Simulation summary

D019 Ti3Al; r²SCAN; entropy at 298.15 K 97.64 J/(mol K)
TiNbCN in P4/mmm; r²SCAN; entropy at 298.15 K 67.40 J/(mol K)
SrTl2P2 in P63/mmc; PBEsol; entropy at 298.15 K 201.45 J/(mol K)
HfRu2Ge in P4/mmm; PET-OMAD-S (machine-learned potential); entropy at 298.15 K 126.92 J/(mol K)
MoP in P63/mmc; PBEsol; entropy at 298.15 K 45.56 J/(mol K)
CaLaAsTe in R3m; PET-OMAD-S (machine-learned potential); entropy at 298.15 K 165.08 J/(mol K)
HfO2 in P42/nmc; PET-OMAD-S (machine-learned potential); entropy at 298.15 K 62.49 J/(mol K) [experiment: HfO2 (phase not stated): standard entropy = 59.3 J/(mol K) (298 K)]
CaAuAs in P63mc; PBEsol; entropy at 298.15 K 124.62 J/(mol K)